First-principles data

Rb2GeOSe2 [C2/m] by r²SCAN+rVV10 shifted to the HSE06 gap => refractive index nb at 589 nm 1.81, refractive index at 59° from [001] at a wavelength of 589 nm 1.94, real part of the refractive index at 589 nm with the electric field 18° off the a axis 2.14
Zr2As [I4/mmm], uniaxially strained by +2% along [001], zero transverse strain by PET-OMAD-S (machine-learned potential) => softest optical mode frequency at q = 0 (negative if unstable) 95.98 cm-1
K3Tl3HgBr8 [R-3m] by r²SCAN+rVV10 => me* 1.10 m_0
NiAl3 [Pmmm], -1.6% biaxial strain in the (010) plane by PET-OMAD-S (machine-learned potential) => mean atomic volume 13.5 Å³/atom
BaNbRuAs2 [I-4m2] by r²SCAN => bulk elastic modulus 84 GPa
tetragonal Bi2O2Se(103)/tetragonal InGaAs2(112) [zincblende (110)] stack by r²SCAN+rVV10 with HSE06 band edges => Ev(Bi2O2Se) - Ev(InGaAs2) -0.766 eV, Ec(Bi2O2Se) - Ec(InGaAs2) -0.377 eV
Ca3Mg2Pt3In [Amm2] by r²SCAN => heat of formation -0.88 eV per atom
GaTaF6 [Fm-3m], electrons as charge carriers by r²SCAN+SOC (remark: The electrons are so heavy that they may hop rather than move in bands, which the calculation assumes) => (PF/τ)_max (300 K) 5.7 ×10¹⁰ W/(m K² s), (PF/τ)_max (600 K) 3.8 ×10¹⁰ W/(m K² s), (PF/τ)_max (900 K) 2.7 ×10¹⁰ W/(m K² s)
PtGaS [P2_1] by r²SCAN => 11 component of the elastic stiffness tensor in Voigt notation 223 GPa, 12 component of the elastic stiffness tensor in Voigt notation 73.9 GPa, 13 component of the elastic stiffness tensor in Voigt notation 84.0 GPa, 22 component of the elastic stiffness tensor in Voigt notation 232 GPa, 23 component of the elastic stiffness tensor in Voigt notation 69.0 GPa, 33 component of the elastic stiffness tensor in Voigt notation 236 GPa
ordered ZnSn0.5Si0.5P2 [I-4] by HSE06 => calculated max. energy gap near EF 1.944 eV, calculated HOMO-LUMO gap 1.944 eV
(101)-oriented alpha-NaNH2 surface [Fddd], H termination above Na, from the bulk band edges by r²SCAN => E_vac − E_VBM 4.27 eV
orthorhombic PdSi, Ge incorporated on the Pd sublattice, substituted fraction x = 1/16 by r²SCAN => D(E) averaged from about 0.4 eV below to about 0.4 eV above EF 0.312 states/eV per atom
Ca2PdAs [P2_1/m] by r²SCAN => Fermi-level density of states 0.58 per eV per atom
Mg2GaSi [Amm2] by HSE06 => heat of formation -0.10 eV per atom
orthorhombic IrSi(101) contact to wurtz-stannite Cu2CdSiSe4(010) by r²SCAN+rVV10 with HSE06 band edges (remark: this method failed a lab check: a barrier's change between two metals on one substrate) => Schottky barrier to the conduction band 0.64 eV, Schottky barrier to the valence band 0.93 eV
Y3P2Te [P-3m1] by r²SCAN => 11 component of the elastic stiffness tensor in Voigt notation 152 GPa, 12 component of the elastic stiffness tensor in Voigt notation 39.8 GPa, 13 component of the elastic stiffness tensor in Voigt notation 51.7 GPa, 33 component of the elastic stiffness tensor in Voigt notation 137 GPa, 44 component of the elastic stiffness tensor in Voigt notation 65.9 GPa, 14 component of the elastic stiffness tensor in Voigt notation 18.0 GPa